First-principles data

Crystal; Symmetry; Functional; Interband ε2 (3 eV); Interband ε2 (5 eV)
Ca-Rh-Ga compound Ca2RhGa; R3m; r2SCAN+rVV10; 5.1; 2.7
AgTaS3; Cmcm; r2SCAN; 9.6; 12